r²SCAN run on Mo-Ga-Al compound MoGaAl4 in P6_322, spin-orbit: if heavy finished: phonon-limited resistivity at 300 K along the best direction in r2SCAN, with any correction for spin-orbit coupling = 9.03 μΩ cm, ratio of the highest to the lowest resistivity by direction in r2SCAN, with any correction for spin-orbit coupling = 2.06, phonon-limited resistivity at 77 K by Ziman's formula in r2SCAN, with any correction for spin-orbit coupling = 0.92 μΩ cm, rise of the phonon-limited resistivity with temperature at 300 K in r2SCAN, with any correction for spin-orbit coupling = 0.410 % per K, Drude lifetime of the electrons at 300 K in r2SCAN, with any correction for spin-orbit coupling = 31.4 fs, plasma energy in r2SCAN, with any correction for spin-orbit coupling = 3.78 eV